Calculated properties

At the DFT (r2SCAN) level, AlMg6Zn2 in No. 71 shows a zinc 3d density of states at the Fermi energy per eV per zinc atom of 0.005 and an aluminum 3p density of states at the Fermi energy per eV per aluminum atom of 0.44. According to r2SCAN with HSE06 band edges, Li5O4Tl in No. 137 has a p-type Fermi-level pinning energy relative to the valence band maximum of 1.54 eV and an E_C − E_F at the n-type dopability limit of 0.39 eV. According to hybrid DFT (HSE06), the (001) surface of Y2NiAlO6 in P21/c (ending in half a plane of O over Y2O2, from the bulk band edges) has a VBM depth below vacuum of 6.95 eV. According to DFT (PBEsol), AcClS in No. 216 (-0.5% biaxial strain in the (111) plane) (remark: without LO-TO splitting) has a highest optical phonon frequency at Γ of 225 cm-1. According to DFT (r2SCAN), CdCr4CuS8 in No. 216 has a calculated electronic band gap of 0.00 eV. At the r2SCAN+rVV10 and r2SCAN level, C7H3N2NaO6 in No. 152 shows a Raman shift of the strongest line of 68 cm-1, a percentage share of the strongest Raman line in the spectrum's area of 18, a Raman scattering efficiency S of the strongest mode of 240 ×10⁻⁹ per cm per sr, a differential Raman cross section per unit volume summed over all lines of 1300 ×10⁻⁹ per cm per sr and a mean optical dielectric constant of 2.80. According to DFT (r2SCAN), CaMg5Rh2 in No. 71 has an average volume of calcium atoms by Bader partitioning of 16.2 Å3, an average volume of magnesium atoms by Bader partitioning of 9.8 Å3 and an average volume of rhodium atoms by Bader partitioning of 52.3 Å3. At the DFT (r2SCAN) level, Sc6PtSe2 in P-62m shows an interband part of Im ε(ω) at a photon energy of 0.5 eV of 46, an interband part of Im ε(ω) at a photon energy of 0.75 eV of 36, an interband part of Im ε(ω) at a photon energy of 1 eV of 23, an interband part of Im ε(ω) at a photon energy of 1.25 eV of 34, an interband part of Im ε(ω) at a photon energy of 1.5 eV of 27 and an interband part of Im ε(ω) at a photon energy of 2 eV of 16. According to r2SCAN+U ΔSCF, scaled to measurement, La5YSc4Al5SiO23N in C2 has an estimated lowest 4f→5d absorption energy of Ce³⁺ of 1.74 eV. According to HSE06 with r2SCAN's spin-orbit shift, a vertical CH/BiOI heterostructure of monolayers (remark: unreliable, as it has next to no gap) has a calculated band gap of BiOI of 2.01 eV and a calculated band gap of CH of 4.32 eV. At the r2SCAN+rVV10 level, Ba(OH)I·4H2O in No. 2 shows a phonon free energy F_ph(50 K) of 194 meV per atom, a phonon free energy F_ph(100 K) of 192 meV per atom, a phonon free energy F_ph(200 K) of 182 meV per atom, a phonon free energy F_ph(298 K) of 167 meV per atom, a phonon free energy F_ph(600 K) of 96 meV per atom and a phonon free energy F_ph(1000 K) of -39 meV per atom. According to DFT (r2SCAN), AsBiPt in No. 198 has an elastic stiffness constant C11 of 224 GPa, an elastic stiffness constant C12 of 62.0 GPa and an elastic stiffness constant C44 of 44.7 GPa. According to DFT (r2SCAN), AlCr3Fe5NNi3O15 in No. 8 has a calculated electronic band gap of 1.06 eV. At the DFT (r2SCAN) level, L10 PdZn shows an electronic DOS at the Fermi energy of 0.20 per eV per atom. At the r2SCAN+rVV10 level, C6H6BClO2 in No. 14 shows an average volume of carbon atoms by Bader partitioning of 11.6 Å3, an average volume of hydrogen atoms by Bader partitioning of 5.0 Å3, an average volume of boron atoms by Bader partitioning of 2.2 Å3, an average volume of oxygen atoms by Bader partitioning of 18.3 Å3 and an average volume of chlorine atoms by Bader partitioning of 31.5 Å3. At the DFT (r2SCAN) level, Cu4Zn2Sn2Se7S in P1 (at 3 GPa) (remark: without LO-TO splitting) shows a highest optical phonon frequency at Γ of 327 cm-1. According to r2SCAN+rVV10, AgNb2Se4 in No. 156 has a monolayer thickness excluding van der Waals radii of 10.93 Å, a lattice strain on going from bulk to free-standing monolayer of 0.2 %, a bulk interlayer spacing of 14.08 Å and a minimum interlayer atom–atom distance of 3.72 Å. At the DFT (r2SCAN) level, B6Dy4O15 in No. 15 (at 600 K) shows a phonon frequency at 50% of cumulative κ_lat (grain size 100 nm) of 70 cm-1 and a phonon frequency at 90% of cumulative κ_lat (grain size 100 nm) of 643 cm-1. According to hybrid DFT (HSE06), interstitial H next to interstitial O in diamond cubic Si in Fd-3m has a metastable (+/0) donor level above the valence band of 0.97 eV, a metastable (+/0) donor level below the conduction band of 0.17 eV, a metastable (0/-) acceptor level above the valence band of 0.45 eV and a metastable (0/-) acceptor level below the conduction band of 0.70 eV. At the DFT (r2SCAN) level, V4Mn2Ge3C3 in C2/c shows an E_form of -0.36 eV/atom. According to DFT (r2SCAN), AcBiCa2O6 in No. 146 has a valence-band separation E_v1 − E_v2 of 0.05 eV. At the DFT (r2SCAN) level, DyPtAs in P63/mmc shows a ħω_ph at 50% of cumulative ρ(77 K) of 8.5 meV. According to DFT (r2SCAN), CCo2La2Si in No. 71 has a shear modulus of 33.9 GPa, an E of 91.3 GPa, a ν of 0.35, a density ρ of 6.56 g/cm3, a B of 95.8 GPa and an A_U of 2.3. At the hybrid DFT (HSE06) level, La replacing Zr next to N replacing O in m-O2Zr shows a metastable (3+/2+) triple donor level above the valence band of 1.75 eV, a metastable (3+/2+) triple donor level below the conduction band of 3.45 eV, a metastable (2+/+) double donor level above the valence band of 1.49 eV, a metastable (2+/+) double donor level below the conduction band of 3.72 eV, a metastable (0/-) acceptor level above the valence band of 2.52 eV and a metastable (0/-) acceptor level below the conduction band of 2.68 eV. At the r2SCAN+rVV10 level, AgSn3Se4 in Cmmm shows a density of states at the Fermi level with spin-orbit coupling of 0.41 per eV per atom. At the r2SCAN+U+rVV10 level, Br6CrCs2Mg in No. 12 shows an energy above hull (E_hull) of 19 meV per atom and a density ρ of 4.35 g/cm3. At the DFT (r2SCAN) level, Cu3P in No. 164 shows a free-carrier plasma frequency of 2.96 eV, an RMS Fermi velocity of 6.05 ×10⁵ m/s, an electrical resistivity times electron MFP of 37.8 ×10⁻¹⁶ Ω m², a minimum unscreened plasma frequency of 2.47 eV, a max. plasma freq. of 3.17 eV and a ρ × λ (best axis) of 32.9 ×10⁻¹⁶ Ω m². At the DFT (r2SCAN) level, CaP6N12H4 in Cmce shows an rms displacement of Ca along the a axis at 298 K of 0.086 Å, a u_rms(Ca) along b at 298 K of 0.087 Å, a root-mean-square displacement of calcium along the c axis at 298 K of 0.079 Å, an rms displacement of P along the a axis at 298 K of 0.063 Å, a u_rms(P) along b at 298 K of 0.055 Å and a root-mean-square displacement of phosphorus along the c axis at 298 K of 0.062 Å. According to PBEsol+DMFT, CrNbPt6 in No. 123 has a largest long-lived d-shell local moment in the paramagnetic state of 3.961 Bohr magnetons and a largest instantaneous d-electron local moment of 4.107 Bohr magnetons. At the DFT (r2SCAN) level, luzonite-type InGa3P4 in P-43m shows a 1D RMS atomic displacement (P, 0 K) of 4.7 pm, a 1D RMS atomic displacement (P, 300 K) of 8.1 pm, a 1D RMS atomic displacement (Ga, 0 K) of 4.2 pm, a 1D RMS atomic displacement (Ga, 300 K) of 8.6 pm, a 1D RMS atomic displacement (In, 0 K) of 3.9 pm and a 1D RMS atomic displacement (In, 300 K) of 8.9 pm. According to DFT-LDA, Ge4N3P5 in No. 146 has a N(E) within ~0.4 eV of E_F of 0.209 states/eV per atom. At the r2SCAN+rVV10 level, a-Ge0.25Si0.22Se0.53 (remark: a learned potential made the glass) shows a harmonic lattice specific heat C_V at 500 K of 0.364 J/(g K) and a harmonic lattice specific heat C_V at 600 K of 0.368 J/(g K).